Computed values

| crystal | space group | system | method | result | experimental value |
|---|---|---|---|---|---|
| BeCu₂GeTe₄ | I4̄ | - | r2SCAN+rVV10 | mass per unit volume 5.92 g/cm3; energy above the lowest-energy combination of other phases 10 meV per atom; atomisation energy per atom 3.47 eV atom⁻¹ | - |
| La₄O₄SeS | P3̄m1 | - | r²SCAN | mass per unit volume 5.97 g/cm3; energy above the lowest-energy combination of other phases 0 meV per atom; atomisation energy per atom 6.68 eV atom⁻¹ | - |
| rock-salt CaO | Fm-3m | - | r²SCAN | mass per unit volume 3.38 g/cm3; energy above the lowest-energy combination of other phases -965 meV per atom; atomisation energy per atom 5.68 eV atom⁻¹ | density 3.32 g/cm³ (theoretical density), cohesive energy 1062.5 kJ/mol (298.15 K, enthalpy of atomisation at 298 K) |
| VAgBaO₄ | P3̄m1 | - | r2SCAN+U | mass per unit volume 5.41 g/cm3; energy above the lowest-energy combination of other phases 139 meV per atom | - |
| TaScCd₂O₆ | P2₁/c | - | r²SCAN | mass per unit volume 7.59 g/cm3; energy above the lowest-energy combination of other phases -4 meV per atom; atomisation energy per atom 5.71 eV atom⁻¹ | - |
| TcMoTa₂ | Fm3̄m | - | PBE | mass per unit volume 13.99 g/cm3; energy above the lowest-energy combination of other phases -46 meV per atom; atomisation energy per atom 7.71 eV atom⁻¹; density of states at the Fermi level 0.60 per eV per atom | - |
| BiAuBa | P6₃/mmc | - | r²SCAN | mass per unit volume 9.10 g/cm3; atomisation energy per atom 3.51 eV atom⁻¹; density of states at the Fermi level 0.04 per eV per atom | - |
| PbBaRa | Pm | - | r2SCAN+rVV10 | mass per unit volume 6.84 g/cm3; energy above the lowest-energy combination of other phases 28 meV per atom; atomisation energy per atom 3.00 eV atom⁻¹ | - |
| TaSbO₄ | Pnna | - | r²SCAN | mass per unit volume 7.42 g/cm3; energy above the lowest-energy combination of other phases -34 meV per atom; atomisation energy per atom 6.07 eV atom⁻¹ | TaSbO4 (stibiotantalite, Pna21): density 7.53 g/cm³ |
| SnRu₄MnV₂ | P4/mmm | - | r²SCAN | mass per unit volume 9.89 g/cm3; atomisation energy per atom 5.47 eV atom⁻¹; density of states at the Fermi level 0.39 per eV per atom | - |
| SrCoGe2O6 | R3 | - | r2SCAN+U | mass per unit volume 5.74 g/cm3 | - |
| BiYAg₂S₄ | R3̄m | - | r²SCAN | mass per unit volume 6.11 g/cm3; energy above the lowest-energy combination of other phases 20 meV per atom; atomisation energy per atom 3.92 eV atom⁻¹ | - |
| rock-salt ZnO | Fm-3m | - | r²SCAN | mass per unit volume 6.96 g/cm3; energy above the lowest-energy combination of other phases 103 meV per atom; atomisation energy per atom 3.69 eV atom⁻¹ | density 6.91 g/cm³ (rock salt); ZnO (wurtzite, P63mc): cohesive energy 3.76 eV per atom |
| Li2Co2(PO4)(P2O7) | P1 | - | r2SCAN+U | mass per unit volume 3.01 g/cm3 | - |
| LaIrGe | P4/nmm | - | PBE | mass per unit volume 10.02 g/cm3; energy above the lowest-energy combination of other phases 38 meV per atom; atomisation energy per atom 5.89 eV atom⁻¹; density of states at the Fermi level 0.50 per eV per atom | - |
| Ni₃CuO₄ | I4/mmm | - | r²SCAN | mass per unit volume 6.93 g/cm3; energy above the lowest-energy combination of other phases 55 meV per atom; atomisation energy per atom 4.66 eV atom⁻¹ | - |
| Al₂Pd₃Ba | P6/mmm | - | r²SCAN | mass per unit volume 7.31 g/cm3; atomisation energy per atom 4.39 eV atom⁻¹; density of states at the Fermi level 0.268 per eV per atom | - |
| RbPF₆ | R3̄ | - | r²SCAN | mass per unit volume 3.37 g/cm3; energy above the lowest-energy combination of other phases -217 meV per atom; atomisation energy per atom 4.21 eV atom⁻¹ | - |
| CdCN₂ | R3̄m | - | r²SCAN | mass per unit volume 4.79 g/cm3; energy above the lowest-energy combination of other phases -13 meV per atom; atomisation energy per atom 4.59 eV atom⁻¹ | - |
| Zn₂AgNaAs₂ | P4/nmm | no spin | r²SCAN | mass per unit volume 5.75 g/cm3; atomisation energy per atom 2.40 eV atom⁻¹ | - |
| Hf2ReSi2 | P4/mbm | - | r²SCAN | mass per unit volume 12.28 g/cm3; energy above the lowest-energy combination of other phases 54 meV per atom; atomisation energy per atom 6.71 eV atom⁻¹; density of states at the Fermi level 0.36 per eV per atom | - |
| AlCuY | P6̄2m | - | r²SCAN | mass per unit volume 5.22 g/cm3; energy above the lowest-energy combination of other phases -49 meV per atom; atomisation energy per atom 4.35 eV atom⁻¹; density of states at the Fermi level 0.60 per eV per atom | - |
| K₂S₂O₆ | P321 | - | r²SCAN | mass per unit volume 2.28 g/cm3; energy above the lowest-energy combination of other phases 27 meV per atom; atomisation energy per atom 4.24 eV atom⁻¹ | density 2.277 g/cm³ |
| PtI₂ | C2/m | - | r2SCAN+rVV10 | mass per unit volume 7.40 g/cm3; atomisation energy per atom 3.13 eV atom⁻¹ | PtI2 (P21/c): density 7.65 g/cm³; PtI2 (phase not stated): cohesive energy 2.87 eV per atom (heats of formation) |
| AgBiTe2 | R-3m | - | PBEsol | mass per unit volume 8.441 g/cm3; ⟨d_NN⟩ 2.998 Å; unit-cell edge length a 4.346 Å; c-axis lattice parameter 20.64 Å; mean bond length between the Te site and its 6 nearest neighbours 3.045 Å | AgBiTe2 (phase not stated): density 8.14 g/cm³ (X-ray density) |
| Mg₃Li₄O₅ | R3̄m | - | r²SCAN | mass per unit volume 2.93 g/cm3; energy above the lowest-energy combination of other phases 27 meV per atom; atomisation energy per atom 4.59 eV atom⁻¹ | - |
| ordered Ta₀.₅Nb₀.₅N | Pmm2 | no spin | r²SCAN | mass per unit volume 11.59 g/cm3; atomisation energy per atom 7.33 eV atom⁻¹; density of states at the Fermi level 0.03 per eV per atom | - |
| TeClF₅ | P1̄ | - | r2SCAN+D4 | mass per unit volume 3.50 g/cm3 | - |
| Ni₅Fe | P6₃22 | - | r²SCAN | mass per unit volume 9.01 g/cm3; atomisation energy per atom 4.71 eV atom⁻¹; density of states at the Fermi level 0.785 per eV per atom | - |
| Ag₃TlK₂S₃ | Cmcm | - | r2SCAN+rVV10 | mass per unit volume 5.07 g/cm3; energy above the lowest-energy combination of other phases 34 meV per atom; atomisation energy per atom 3.15 eV atom⁻¹ | - |
| Ca2MgH6 | P-3m1 | - | r²SCAN | mass per unit volume 1.97 g/cm3; energy above the lowest-energy combination of other phases 42 meV per atom; atomisation energy per atom 2.71 eV atom⁻¹ | - |
| Mn₃Ca₄O₈ | F222 | - | r2SCAN+U | mass per unit volume 4.00 g/cm3; energy above the lowest-energy combination of other phases 113 meV per atom | - |